DFT results

Calculations on ordered Ba₀.₅Sr₀.₅CuO₂ [P4/mmm] with r2SCAN+U yield a size of the Sr NMR quadrupolar coupling CQ of 42.9 MHz, a max. NQR freq. (Sr) of 7.16 MHz, an electric field gradient (EFG) Vzz at copper nuclei of -2.90 ×10²¹ V/m², an asymmetry parameter of the electric field gradient at Cu of 0.00, a size of the Cu NMR quadrupolar coupling CQ of 15.4 MHz and a max. NQR freq. (Cu) of 7.71 MHz.
With r2SCAN, we obtain for ScAlSi [Cmcm] a size of the Al NMR quadrupolar coupling CQ of 4.81 MHz, a max. NQR freq. (Al) of 1.41 MHz, an electric field gradient (EFG) Vzz at silicon nuclei of 1.33 ×10²¹ V/m² and an asymmetry parameter of the electric field gradient at Si of 0.85.
With r2SCAN+rVV10, we obtain for GaGeSb [R-3m] a size of the Ge NMR quadrupolar coupling CQ of 1.86 MHz, a max. NQR freq. (Ge) of 0.310 MHz, an electric field gradient (EFG) Vzz at antimony nuclei of 20.7 ×10²¹ V/m², an asymmetry parameter of the electric field gradient at Sb of 0.00, a size of the Sb NMR quadrupolar coupling CQ of 272 MHz and a max. NQR freq. (Sb) of 81.5 MHz.
With r2SCAN, we obtain for Na2Ba2UO2S4 [P-1] a size of the O NMR quadrupolar coupling CQ of 0.668 MHz and a max. NQR freq. (O) of 0.182 MHz.
Calculations on CsCrP₂O₂Se₄S [C2] with r2SCAN+rVV10 yield a size of the O NMR quadrupolar coupling CQ of 5.21 MHz, a max. NQR freq. (O) of 1.56 MHz, an electric field gradient (EFG) Vzz at sulfur nuclei of 24.2 ×10²¹ V/m², an asymmetry parameter of the electric field gradient at S of 0.39, a size of the S NMR quadrupolar coupling CQ of 40.6 MHz and a max. NQR freq. (S) of 20.8 MHz.
With r2SCAN, we obtain for RbPtGe₂ [Cmcm] a size of the Ge NMR quadrupolar coupling CQ of 11.7 MHz and a max. NQR freq. (Ge) of 1.92 MHz.
Calculations on UI₂Br₂ [C2/c] with r2SCAN+rVV10 yield a size of the Br NMR quadrupolar coupling CQ of 77.3 MHz and a max. NQR freq. (Br) of 39.4 MHz.
Calculations on Tl₃I₂Cl [C2/c] with r2SCAN+rVV10 yield a size of the Cl NMR quadrupolar coupling CQ of 2.96 MHz and a max. NQR freq. (Cl) of 1.51 MHz.